Computed values

1. zircon-type scandium orthophosphate: DFT (PBE) cell volume V (24 atoms) 259.3 Å³
2. tetragonal Ba2 In1 O4 [I4/mmm, no. 139]: SevenNet-l3i5 (machine-learned potential) cell volume V 250.6 Å³, number of atoms in the cell 14, volume per atom 17.90 Å³
3. monoclinic O5 Sb2 Si1 [P2_1, no. 4]: DFT (r2SCAN) cell volume V (16 atoms) 291.7 Å³, volume per atom 18.23 Å³
4. tetragonal Mo1 O12 W3 [P4mm, no. 99]: DFT (PBEsol) cell volume V 222.4 Å³, number of formula units Z 1
5. tetragonal As1 Li2 Mg2 Sb1 [P4mm, no. 99]: SCAN cell volume V 133.1 Å³, number of formula units Z 1
6. monoclinic Mo2 O7 Si1 [P2_1/m, no. 11]: r2SCAN+rVV10 cell volume V (Z = 4) 486.8 Å³
7. Au2CdSiTe4 [I-42m]: hybrid DFT (HSE06) cell volume V 492.7 Å³, number of atoms in the cell 16
8. tetragonal Mn2 Si2 Th1 [I4/mmm, no. 139]: DFT (r2SCAN) cell volume V 176.5 Å³, number of atoms in the cell 10
9. orthorhombic O2 Y1 [Amm2, no. 38]: DFT (r2SCAN) cell volume V (Z = 4) 152.7 Å³, volume per atom 12.72 Å³
10. triclinic Cr19 Nd1 O48 [P1, no. 1]: r2SCAN+U cell volume V (Z = 1) 988.0 Å³
11. monoclinic Mo1 Ni4 V1 [C2/m, no. 12]: revPBE cell volume V (12 atoms) 145.7 Å³, volume per atom 12.14 Å³
12. hexagonal B2 Fe3 W1 [P6/mmm, no. 191]: DFT (PBE) cell volume V 58.38 Å³, number of formula units Z 1
13. rhombohedral ordered In0.4Al0.6P0.8Sb0.2 [R3m, no. 160]: DFT-LDA cell volume V (hexagonal axes, 30 atoms) 707.5 Å³
14. D023 zirconium trialuminide [I4/mmm, no. 139]: PBE+D3 cell volume V (Z = 4) 269.1 Å³
15. monoclinic Na2 O10 Sr4 [C2/c, no. 15]: DFT (r2SCAN) cell volume V 903.7 Å³, number of atoms in the cell 64
16. hexagonal Cu2 Ge2 Y1 Zr1 [P-6m2, no. 187]: DFT (r2SCAN) cell volume V 106.9 Å³, number of formula units Z 1
17. inverse perovskite Ba3PbO [Pm-3m]: PET-MAD-S 1.6 (machine-learned potential) cell volume V (5 atoms) 164.7 Å³
18. InGaTe3 [P21/c]: MACE-MPA-0 (machine-learned potential) cell volume V 695.3 Å³, number of formula units Z 4
19. cubic Ba2 O6 Pt1 Th1 [Fm-3m, no. 225]: hybrid DFT (HSE06) cell volume V 616.8 Å³, number of atoms in the cell 40
20. Pb3As2O8 [C2/m]: rev-vdW-DF2 (remark: doubtful: it relaxed to a cell whose proportions differ from the given one's by over 8%) cell volume V (26 atoms) 395.0 Å³
21. tetragonal Cr1 Nb1 O6 Tc1 [P4_2nm, no. 102]: r2SCAN+U cell volume V (18 atoms) 197.3 Å³
22. laitakarite (Bi4Se3) [R-3m]: r2SCAN+D4 cell volume V (hexagonal axes, 21 atoms) 649.9 Å³
23. trigonal I6 Na1 Rb2 Rh1 [P-3m1, no. 164]: r2SCAN+D3(BJ) cell volume V 399.7 Å³, number of atoms in the cell 10
24. tetragonal Ag1 Cu3 La4 O4 Se4 [P-42m, no. 111]: DFT (r2SCAN) cell volume V (16 atoms) 298.4 Å³
25. Na6(BO4)(BO3) [P-1]: hybrid DFT (HSE06) cell volume V 366.3 Å³, number of atoms in the cell 30, volume per atom 12.21 Å³
26. Ta4CN [C2/m]: DFT (r2SCAN) cell volume V (Z = 2) 163.1 Å³, volume per atom 13.59 Å³
27. triclinic Ba1 Ga1 [P-1, no. 2]: SevenNet-0 (machine-learned potential) cell volume V (Z = 4) 278.6 Å³, volume per atom 34.82 Å³
28. TiAl [Pnma]: DFT (r2SCAN) cell volume V 128.9 Å³, number of atoms in the cell 8, volume per atom 16.11 Å³
29. rhombohedral As6 Co6 Mn1 Ti2 [R-3, no. 148]: SevenNet-l3i5 (machine-learned potential) cell volume V (hexagonal axes) 650.2 Å³, number of formula units Z 3, volume per atom 14.45 Å³
30. tetragonal H6 La1 Y2 [I4/mmm, no. 139]: DFT (r2SCAN) cell volume V 230.4 Å³, number of formula units Z 2, volume per atom 12.80 Å³
31. cubic perovskite caesium germanium chloride: CHGNet 0.3.0 (machine-learned potential) cell volume V (5 atoms) 153.5 Å³
32. V6Cu3Ag [Amm2]: DFT (PBEsol) cell volume V (Z = 2) 259.6 Å³